Simulation summary

ScMg2Pd2Ga [Pmc21] was studied in DFT-r2SCAN, where its minimum Pd–Ga interatomic distance equals 2.56 Å, its minimum Mg–Pd interatomic distance equals 2.67 Å and its minimum Sc–Pd interatomic distance equals 2.79 Å. Within DFT-r2SCAN, Sc4Cu2ZnGa [R-3m] is found to have a minimum Sc–Cu interatomic distance of 2.80 Å, a minimum Sc–Zn interatomic distance of 2.84 Å and a minimum Sc–Ga interatomic distance of 2.85 Å.